Simulation summary

monoclinic AuSbTe (space group C2/c, monoclinic) / r2SCAN meta-GGA / density 8.70 g/cm³ / energy above competing phases -42 meV/atom / cohesive energy 2.88 eV/atom
MgMo6S8 (space group R-3) / DFT (PBE) / density 5.18 g/cm³ / energy above competing phases 45 meV/atom / cohesive energy 5.03 eV/atom / states at Fermi level 0.59 per eV per atom
Ca3MnO4 (space group C2/m) / r2SCAN+U / density 3.81 g/cm³ / energy above competing phases 20 meV/atom
rhombohedral CaPtF6 (space group R-3, rhombohedral) / r2SCAN meta-GGA / density 4.95 g/cm³ / energy above competing phases -96 meV/atom / cohesive energy 4.22 eV/atom; vs observed: density = 4.86 g/cm³ (LiSbF6 type, powder)
trigonal Cs2LiScBr6 (space group P-3m1, trigonal) / r2SCAN meta-GGA / density 3.98 g/cm³ / energy above competing phases -15 meV/atom / cohesive energy 3.52 eV/atom
cubic Mg4O(SO4)3 (space group P-43m, cubic) / DFT (PBE) / density 1.37 g/cm³ / energy above competing phases 39 meV/atom / cohesive energy 4.75 eV/atom
tetragonal TiVSn (space group I4mm, tetragonal) / r2SCAN meta-GGA / density 6.98 g/cm³ / cohesive energy 4.43 eV/atom / states at Fermi level 0.50 per eV per atom
cubic Co2Be (space group Fd-3m, cubic) / r2SCAN meta-GGA / density 7.37 g/cm³ / energy above competing phases 102 meV/atom / cohesive energy 4.43 eV/atom / states at Fermi level 0.63 per eV per atom
monoclinic SiB5C (space group C2/m, monoclinic) / DFT (PBE) / density 2.52 g/cm³ / energy above competing phases 98 meV/atom / cohesive energy 6.22 eV/atom
tetragonal WOBr3 (space group P42/mnm, tetragonal) / r2SCAN meta-GGA / density 5.52 g/cm³ / energy above competing phases -18 meV/atom / cohesive energy 4.06 eV/atom; vs observed: WOBr3 (phase not stated): density = 5.87 g/cm³
orthorhombic Zr3Cu4Ge4 (space group Immm, orthorhombic) / r2SCAN meta-GGA / density 7.86 g/cm³ / energy above competing phases 11 meV/atom / cohesive energy 4.90 eV/atom / states at Fermi level 0.44 per eV per atom
Cr3N2 (space group I4/mmm) / r2SCAN meta-GGA / density 6.14 g/cm³ / energy above competing phases 83 meV/atom / cohesive energy 4.61 eV/atom / states at Fermi level 0.10 per eV per atom
face-centered cubic Hf / DFT (PBEsol) / density 13.73 g/cm³ / mean distance to the nearest neighbour 3.126 Å / lattice constant a 4.420 Å / shortest distance from Hf to another atom 3.126 Å; vs observed: Hf (hcp (A3 type), P63/mmc): density = 13.3 g/cm³ (293 K, X-ray density)
Ca2MnO2(OH)3 (space group P-1) / r2SCAN+U+rVV10 / density 2.99 g/cm³ / energy above competing phases 56 meV/atom
monoclinic Al2Si5O13 (space group C2, monoclinic) / r2SCAN+D4 / density 2.56 g/cm³ / energy above competing phases 125 meV/atom
hexagonal Ti2SnN (space group P63/mmc, hexagonal) / r2SCAN meta-GGA / density 6.54 g/cm³ / energy above competing phases 9 meV/atom / cohesive energy 5.51 eV/atom / states at Fermi level 0.72 per eV per atom